crystal & symmetry & method & result \\
\hline
CsPbICl$_{2}$ & P4/mmm & SevenNet-l3i5 (machine-learned potential) & conventional cell volume 210.6 Å³; number of atoms in the cell 5 \\
hexagonal Li$_{2}$O$_{2}$ & - & HSE06 & conventional cell volume 64.00 Å³; number of atoms in the cell 8 \\
NiCu$_{2}$Sn$_{2}$ & P$\bar{6}$m2 & LDA & conventional cell volume 78.72 Å³; number of atoms in the cell 5 \\
Cd$_{2}$SrO$_{3}$ & P$\bar{3}$m1 & PBEsol & conventional cell volume (Z = 1) 84.83 Å³ \\
CaLaFeWO$_{6}$ & P1 & r2SCAN+U & conventional cell volume 249.8 Å³; number of atoms in the cell 20 \\
Hf$_{4}$Zr$_{3}$N & C2 & r²SCAN & conventional cell volume 3226 Å³; number of atoms in the cell 160 \\
NbTc$_{2}$Ge & Fm$\bar{3}$m & r²SCAN & conventional cell volume (Z = 4) 239.2 Å³ \\
Cu$_{3}$BiTe$_{4}$ & P$\bar{4}$3m & LDA & conventional cell volume 217.6 Å³; number of atoms in the cell 8 \\
cubic antiperovskite AuCa3N & - & PBEsol & conventional cell volume 108.2 Å³; number of formula units Z 1 \\
GeBiSb$_{3}$Se$_{7}$ & P3m1 & LDA & conventional cell volume (Z = 1) 301.6 Å³; volume per atom 25.13 Å³ \\
wurtzite ZnTe & - & WC & conventional cell volume (4 atoms) 110.9 Å³ \\
Hg5S2Se2Te & C222 & PBEsol & conventional cell volume 1144 Å³; number of formula units Z 4; volume per atom 28.61 Å³ \\
BiTeCl & P6$_{3}$mc & r2SCAN+D4 & conventional cell volume 200.9 Å³; number of formula units Z 2; volume per atom 33.48 Å³ \\
Ce2CuO4 & Cmce & r²SCAN & conventional cell volume 376.8 Å³; number of atoms in the cell 28 \\
GaAlGe & F$\bar{4}$3m & r²SCAN & conventional cell volume (12 atoms) 237.4 Å³; volume per atom 19.78 Å³ \\
AuLi$_{2}$RbSi$_{4}$ & Pmmn & r2SCAN+rVV10 & conventional cell volume (16 atoms) 357.1 Å³ \\